Simulation summary

r²SCAN+U gives MnIn2GeO6 in R3 an ab-plane effective electron mass of 0.25 m_e and a c-axis electron effective mass of 0.26 m_e.

r²SCAN+rVV10 predicts that monoclinic Cs₂FeAlSe₄ in C2, no. 5 has an electron m* at 13° relative to [101̄] of 12 m_e and an electron effective mass along [010] of 34 m_e.

r²SCAN predicts that Rb2KTlF4 in P2/m has an effective electron mass at 7° to the a* axis of 0.57 m_e, an electron effective mass along [010] of 0.64 m_e and a me* at 7° from c of 1.1 m_e.

r²SCAN gives monoclinic Cu₂ZrTeSe₂ in C2/m, no. 12 an electron effective mass along [010] of 0.34 m_e, an effective electron mass at 12° to the a* axis of 1.2 m_e and a me* at 12° from c of 2.2 m_e.

r²SCAN+rVV10 gives orthorhombic Na₈As₂Po in Immm, no. 71 an electron effective mass along [010] of 0.10 m_e, an electron effective mass along a of 0.11 m_e and a c-axis electron effective mass of 0.12 m_e.

r²SCAN+rVV10 predicts that LiNO3·3H2O in Cmcm has a c-axis electron effective mass of 2.8 m_e, an electron effective mass along [010] of 3.0 m_e and an electron effective mass along a of 5.9 m_e.

r²SCAN+U predicts that trigonal Rb₃Pb₂MnF₉ in P3̄m1, no. 164 has an ab-plane effective electron mass of 1.0 m_e and a c-axis electron effective mass of 0.95 m_e.

r²SCAN+rVV10 gives monoclinic PtSnF₆ in C2/m, no. 12 an electron effective mass along [010] of 1.1 m_e, a me* at 2° from c of 3.2 m_e and an effective electron mass at 2° to the a* axis of 30 m_e.

r²SCAN+rVV10 gives monoclinic Y₂NBrCl₂ in C2/m, no. 12 an electron effective mass along [010] of 0.94 m_e, an electron effective mass in a direction tilted 8 degrees from the a axis of 2.5 m_e and an electron effective mass in a direction tilted 8 degrees from the perpendicular to the ab plane of 16 m_e.

r²SCAN+rVV10 gives tetragonal Rb₂TlInSe₄ in I4̄, no. 82 an ab-plane effective electron mass of 0.35 m_e and a c-axis electron effective mass of 0.36 m_e.

r²SCAN gives monoclinic Sr₅V₂N₆ in C2/c, no. 15 an electron m* at 9° relative to [101̄] of 0.96 m_e, an electron effective mass along [010] of 2.5 m_e and an effective electron mass at 23° to the a* axis of 3.2 m_e.

r²SCAN+rVV10 predicts that triclinic C₃₈H₂₈N₂O₈ in P1̄, no. 2 has an electron effective mass in a direction tilted 4 degrees from the a axis of 2.7 m_e and an electron effective mass at 10° from the normal to the ac plane of 6.8 m_e.

r²SCAN+U predicts that monoclinic K₂CrF₅ in C2/c, no. 15 has a c-axis electron effective mass of 1.0 m_e.

r²SCAN predicts that AgPd2S3 in P-3m1 has an ab-plane effective electron mass of 0.15 m_e and a c-axis electron effective mass of 0.90 m_e.

r²SCAN predicts that monoclinic Sn₃BrF₅ in P2₁/c, no. 14 has an electron effective mass in a direction tilted 4 degrees from the a axis of 0.66 m_e, an electron effective mass in a direction tilted 4 degrees from the perpendicular to the ab plane of 0.99 m_e and an electron effective mass along [010] of 1.0 m_e.

r²SCAN+U predicts that CrPuO3 in Pnma has a c-axis electron effective mass of 3.0 m_e, an electron effective mass along a of 3.4 m_e and an electron effective mass along [010] of 3.4 m_e.